Calculated properties

Q: What does r²SCAN give for CuPt12Co6 [R-3]?
A: The net magnetization is 0.87 μB per atom.

Q: What does r²SCAN give for SnInTi2C [R3m]?
A: The net magnetization is 0.00 μB per atom.